Simulation summary

Compound & Symmetry & Theory & Result \\
\hline
C8H24Br3N4O4Pd & C2 & r2SCAN+rVV10 & energy above hull 160 meV/atom; cohesive energy 3.99 eV/atom; states at Fermi level 0.009 per eV per atom; unenhanced Sommerfeld coefficient 0.9 mJ/(mol K²); density 2.37 g/cm³ \\
Sr2IrAu3Ga4 & P-4m2 & r2SCAN & energy above hull 36 meV/atom; cohesive energy 3.85 eV/atom; states at Fermi level 0.46 per eV per atom; unenhanced Sommerfeld coefficient 10.8 mJ/(mol K²); density 10.01 g/cm³; formation energy with spin-orbit coupling -0.628 eV/atom \\
LiSn3I8 & R-3m & r2SCAN+rVV10 & energy above hull 21 meV/atom; cohesive energy 2.59 eV/atom; states at Fermi level 0.74 per eV per atom; unenhanced Sommerfeld coefficient 21.1 mJ/(mol K²); density 5.06 g/cm³; formation energy with spin-orbit coupling -0.603 eV/atom \\
Ag3AuZn2 & C2/m & r2SCAN & energy above hull 55 meV/atom; cohesive energy 2.55 eV/atom; states at Fermi level 0.28 per eV per atom; unenhanced Sommerfeld coefficient 3.96 mJ/(mol K²); density 10.85 g/cm³; formation energy with spin-orbit coupling -0.055 eV/atom \\